Simulation summary

Sc₂Se (Cmcm, #63)
functional: r2SCAN
ρ(300 K): 60.0 μΩ cm

Cu3O4 (P-1)
functional: r²SCAN+rVV10
net magnetization: 0.00 μB per atom

ZnSnCl₆ (R3̄, #148)
functional: SevenNet-l3i5 (machine-learned potential)
GH: 13.08 GPa
VRH-averaged elastic modulus E: 34.12 GPa
C11: 43.19 GPa
C12: 16.34 GPa
C13: 21.63 GPa
C33: 62.35 GPa

BiCdS2Br (C2/m)
functional: r2SCAN
cV(298 K): 0.255 J/g·K

ZrRu(100) (Pm3̄m)/AlN(112̄0) (P6₃mc), lattice match 2
functional: r²SCAN+rVV10
remark: this method failed a lab check: work of separation
work of separation (WoS): 2.46 J/m2

NaZr4Al3C5Sb2 (P-6m2)
functional: r2SCAN
net magnetization: 0.00 μB per atom

Pd₅Cu₅B₂ (F4̄3m, #216)
functional: r2SCAN
single-axis rms displacement u_rms (Pd, 298 K): 0.077 angstrom
single-axis rms displacement u_rms (Cu, 298 K): 0.089 angstrom
single-axis rms displacement u_rms (B, 298 K): 0.092 angstrom

Pd₇Te (Fm3̄m, #225)
functional: r2SCAN
bulk modulus B: 168 GPa

In₅GaS₆ (P2₁/m, #11)
functional: r2SCAN
heat of formation: -0.64 eV/atom

barium platinate (BaPtO₃) (C2/m, #12)
functional: r2SCAN
E_hull: 29 meV per atom
cohesive energy of the solid: 4.96 eV/atom
D_calc: 8.66 g/cc
formation energy per atom including spin-orbit coupling: -1.725 eV/atom

La₃RhCu (P2₁/c, #14)
functional: r2SCAN
average Bader volume per La atom: 27.6 Å³
average Bader volume per Rh atom: 29.2 Å³
average Bader volume per Cu atom: 27.9 Å³

CuP₂TeO₈ (P2₁/m, #11)
functional: HSE06
electronic contribution to the dielectric constant: 3.32
refr. index: 1.82
birefringence δ: 0.198
reflectance R (hν < Eg): 0.085
clamped-ion polarisability: 15.8 Å³ per formula unit

C₆H₁₈CoHgN₄Sb₂Se₅ (P1̄, #2)
functional: r²SCAN+rVV10
heat of formation: -0.21 eV/atom

LaMnInSe₃ (Pnma, #62)
functional: r²SCAN+rVV10 shifted to the HSE06 gap
calculated absorption edge offset above Eg: 0.26 eV
lowest photon energy with direct absorption coefficient α_dir ≥ 10 μm⁻¹: 2.31 eV
α_dir(589 nm): 1.1 per μm
ideal solar cell efficiency η (thickness L = 0.5 μm, direct absorption): 18.0 %

MoNi₄Pd (F4̄3m, #216)
functional: r2SCAN
main component Vzz of the EFG tensor at Mo: 0.00 ×10²¹ V/m²
main component Vzz of the EFG tensor at Ni: -2.82 ×10²¹ V/m²
(Vxx − Vyy)/Vzz at the Ni site: 0.00
abs(CQ) for Ni: 11.1 MHz
highest Ni NQR frequency: 5.53 MHz
main component Vzz of the EFG tensor at Pd: 0.00 ×10²¹ V/m²

VCr₂Co₅ (I4/mmm, #139)
functional: r2SCAN
ħω_p: 2.70 eV
Fermi velocity vF (rms): 2.40 ×10⁵ m/s
λ × ρ0: 17.5 ×10⁻¹⁶ Ω m²
lowest Drude plasma frequency: 1.10 eV
max. plasma freq.: 3.21 eV
ρλ along the most favorable axis: 12.6 ×10⁻¹⁶ Ω m²

Y2Sn2O5S2 (I4/mmm)
functional: r²SCAN+rVV10
bulk modulus B: 137 GPa

ScGa₂Al₂N₅ (R3m, #160), under biaxial strain of -1% in the (0001) plane
functional: evGW0@r²SCAN
calculated lowest direct bandgap: 4.013 eV

La₃In₂Ge (P3̄m1, #164), (101̄0) slab, 9.3 Å thin film
functional: r2SCAN
calculated band gap: 0.00 eV

Zr2TaC3 (I4/mmm)
functional: r2SCAN
D_calc: 8.96 g/cc
E_hull (compound itself excluded from the hull): 30 meV per atom
cohesive energy of the solid: 7.94 eV/atom
DOS(EF): 0.21 per eV per atom

SrSn2Se3 (P-3m1)
functional: HSE06
remark: doubtful: it includes the strain energy of another functional's geometry
heat of formation: -0.98 eV/atom

LaMnO₄ (P2₁/c, #14)
functional: r²SCAN+U
effective density of states for holes at T = 300 K: 6.8e+19 cm⁻³
splitting between the top valence band and the next same-spin band: 0.00 eV
energy spacing ΔE between the α- and β-spin valence-band tops: 1.20 eV

Li₂ZnSnSe₄ (Pc, #7), H at an interstitial site, in the growth regime where the defect forms most readily
functional: r²SCAN with HSE06 band edges
remark: further charges may be stable
formation energy E_f of the defect with charge +1 for a Fermi level at the top of the valence band: 0.27 eV
formation energy E_f of the defect with charge -1 for a Fermi level at the top of the valence band: 3.61 eV

AgMg2AlTe4 (I-4)
functional: r²SCAN+rVV10
G: 15 GPa
elastic modulus: 39 GPa